Calculated properties

Task: estimate the r²SCAN+rVV10 with HSE06 band edges result for Cmc21 Ag2GeS3(100) on P21/c ZrO2(11-1).
Answer: VBO (Ag2GeS3 − ZrO2) 1.96 eV and CBO (Ag2GeS3 − ZrO2) -1.62 eV

Task: estimate the r²SCAN+rVV10 with HSE06 band edges result for BaTiO3(110) (P4mm) on GaAs(110) (F-43m).
Answer: VBO (BaTiO3 − GaAs) -3.26 eV and CBO (BaTiO3 − GaAs) -1.28 eV

Q: What does r²SCAN+rVV10 with HSE06 band edges give for R-3m Bi2Se3(0001) on P2/c ScTaO4(010)?
A: The VBO (Bi2Se3 − ScTaO4) is 2.13 eV and the CBO (Bi2Se3 − ScTaO4) is -3.44 eV.

Task: estimate the r²SCAN+rVV10 with HSE06 band edges result for R-3m TlSbTe2(0001) on C2/c ZrMo2O8(20-1).
Answer: VBO (TlSbTe2 − ZrMo2O8) 4.31 eV

Task: estimate the r²SCAN+rVV10 with dielectric-dependent hybrid r²SCAN band edges result for MgSiAs2(110) (I-42d) on CdSiAs2(110) (I-42d), lattice match 2 (remark: this method missed its lab check).
Answer: VBO (MgSiAs2 − CdSiAs2) -0.40 eV and CBO (MgSiAs2 − CdSiAs2) 0.03 eV

Q: What does r²SCAN+rVV10 with HSE06 band edges give for Fm-3m NaI(110) on I-42d CuGaS2(110)?
A: The VBO (NaI − CuGaS2) is -1.35 eV and the CBO (NaI − CuGaS2) is 0.931 eV.

Task: estimate the r²SCAN+rVV10 with HSE06 band edges result for R-3m NaHoS2(0001) on I-42d CuGaSe2(101) (remark: 4f levels left out).
Answer: VBO (NaHoS2 − CuGaSe2) -0.0378 eV and CBO (NaHoS2 − CuGaSe2) 1.71 eV

Task: estimate the r²SCAN+rVV10 with dielectric-dependent hybrid r²SCAN band edges result for I-42d CuGaTe2(103) on I-42d CuAlTe2(103), fit 2 (remark: not checked against measurements).
Answer: VBO (CuGaTe2 − CuAlTe2) 0.34 eV and CBO (CuGaTe2 − CuAlTe2) -0.76 eV

Q: What does r²SCAN+rVV10 with HSE06 band edges give for ScN(100) (Fm-3m) on GaN(10-10) (P6_3mc) (remark: this method missed its lab check)?
A: The VBO (ScN − GaN) is 1.28 eV and the CBO (ScN − GaN) is -1.00 eV.

Q: What does r²SCAN+rVV10 with HSE06 band edges give for PbTiO3(100) (P4mm) on NaTmS2(10-14) (R-3m) (remark: 4f levels left out)?
A: The VBO (PbTiO3 − NaTmS2) is -1.00 eV and the CBO (PbTiO3 − NaTmS2) is -1.31 eV.

Q: What does r²SCAN+rVV10 with HSE06 band edges give for LiB3O5(100) (Pna2_1) on LaAlO3(11-20) (R-3c)?
A: The VBO (LiB3O5 − LaAlO3) is -1.24 eV and the CBO (LiB3O5 − LaAlO3) is 1.94 eV.

Q: What does r²SCAN+rVV10 with HSE06 band edges give for TiPtSn(110) (F-43m) on InP(110) (F-43m)?
A: The VBO (TiPtSn − InP) is 1.19 eV and the CBO (TiPtSn − InP) is 1.01 eV.

Q: What does r²SCAN+rVV10 with HSE06 band edges give for BaTiO3(100) (Amm2) on CaIn2P2(0001) (P6_3/mmc), lattice match 2?
A: The VBO (BaTiO3 − CaIn2P2) is -3.35 eV and the CBO (BaTiO3 − CaIn2P2) is -0.979 eV.

Task: estimate the r²SCAN+rVV10 with HSE06 band edges result for SnSe(010) (Cmcm) on RuAs2(101) (Pnnm).
Answer: VBO (SnSe − RuAs2) 0.27 eV and CBO (SnSe − RuAs2) -0.24 eV

Q: What does r²SCAN+rVV10 with HSE06 band edges give for P63/mmc BaAgSb(0001) on R-3m LiCoO2(0001)?
A: The VBO (BaAgSb − LiCoO2) is 3.28 eV and the CBO (BaAgSb − LiCoO2) is -0.62 eV.

Task: estimate the r²SCAN+rVV10 with HSE06 band edges result for CeO2(111) (Fm-3m) on La3TaO7(110) (Cmcm).
Answer: VBO (CeO2 − La3TaO7) -0.823 eV and CBO (CeO2 − La3TaO7) -2.27 eV

Q: What does r²SCAN+rVV10 with HSE06 band edges give for HfSiO4(100) (I4_1/amd) on Pr2O3(0001) (P-3m1) (remark: 4f levels left out)?
A: The VBO (HfSiO4 − Pr2O3) is -1.16 eV and the CBO (HfSiO4 − Pr2O3) is 0.93 eV.

Task: estimate the r²SCAN+rVV10 with HSE06 band edges result for I4/m XeIF7(001) on I-42d CaGeN2(110).
Answer: VBO (XeIF7 − CaGeN2) -1.01 eV and CBO (XeIF7 − CaGeN2) -0.331 eV

Task: estimate the r²SCAN+rVV10 with HSE06 band edges result for AlSb(110) (F-43m) on ZrCoBi(110) (F-43m).
Answer: VBO (AlSb − ZrCoBi) -0.357 eV and CBO (AlSb − ZrCoBi) -0.0985 eV

Q: What does r²SCAN+rVV10 with HSE06 band edges give for AlGa3N4(010) (Cm) [wurtzite (11-20)] on CdCN2(01-12) (R-3m)?
A: The VBO (AlGa3N4 − CdCN2) is 0.47 eV and the CBO (AlGa3N4 − CdCN2) is 0.60 eV.

Task: estimate the r²SCAN+rVV10 with HSE06 band edges result for B6O(0001) (R-3m) on MgSe(100) (Fm-3m), lattice match 2.
Answer: VBO (B6O − MgSe) 0.140 eV and CBO (B6O − MgSe) 0.407 eV

Q: What does r²SCAN+rVV10 with HSE06 band edges give for Bi2SiO5(100) (Cmc2_1) on MnTiO3(01-12) (R-3)?
A: The VBO (Bi2SiO5 − MnTiO3) is -1.05 eV.

Q: What does r²SCAN+rVV10 with HSE06 band edges give for GeSb2Te4(0001) (R-3m) on CaCrO4(100) (I4_1/amd)?
A: The VBO (GeSb2Te4 − CaCrO4) is 3.37 eV.

Q: What does r²SCAN+rVV10 with HSE06 band edges give for BaF2(110) (Fm-3m) on Te(10-10) (P3_121)?
A: The VBO (BaF2 − Te) is -4.56 eV and the CBO (BaF2 − Te) is 3.86 eV.

Task: estimate the DFT-HSE06 result for AlInAs2(100) (P-4m2) [zincblende (110)] on InGaAs2(112) (P-4m2) [zincblende (110)], lattice match 3 (remark: not checked against measurements).
Answer: VBO (AlInAs2 − InGaAs2) -0.23 eV and CBO (AlInAs2 − InGaAs2) 0.60 eV

Q: What does r²SCAN+rVV10 with HSE06 band edges give for AlTaO4(010) (Pbcn) on BiVO4(11-1) (C2/c)?
A: The VBO (AlTaO4 − BiVO4) is -0.509 eV and the CBO (AlTaO4 − BiVO4) is 1.34 eV.

Task: estimate the r²SCAN+rVV10 with HSE06 band edges result for I4/mmm Na4OI2(001) on Pbca HfO2(001).
Answer: VBO (Na4OI2 − HfO2) 2.86 eV and CBO (Na4OI2 − HfO2) 0.574 eV

Q: What does r²SCAN+rVV10 with HSE06 band edges give for Pb2ZrTiO6(100) (I4mm) [perovskite (110)] on Sr2Nb2O7(010) (Cmc2_1)?
A: The VBO (Pb2ZrTiO6 − Sr2Nb2O7) is 1.65 eV.

Q: What does r²SCAN+rVV10 give for ZnTe(110) (F-43m) on AgAlTe2(110) (I-42d) (remark: not checked against measurements)?
A: The VBO (ZnTe − AgAlTe2) is -0.02 eV and the CBO (ZnTe − AgAlTe2) is -0.02 eV.

Q: What does r²SCAN+rVV10 with HSE06 band edges give for Ba4As2O(110) (I4/mmm) on Sr3GaN3(10-11) (P6_3/m)?
A: The VBO (Ba4As2O − Sr3GaN3) is 0.89 eV and the CBO (Ba4As2O − Sr3GaN3) is 0.61 eV.

Q: What does r²SCAN+rVV10 with HSE06 band edges give for SiO2(01-11) (P3_221) on CdS(110) (F-43m)?
A: The VBO (SiO2 − CdS) is -2.22 eV and the CBO (SiO2 − CdS) is 3.53 eV.

Q: What does r²SCAN+rVV10 with HSE06 band edges give for InGaSb2(001) (P-4m2) [zincblende (100)] on Te(10-10) (P3_121)?
A: The VBO (InGaSb2 − Te) is 0.38 eV and the CBO (InGaSb2 − Te) is 0.08 eV.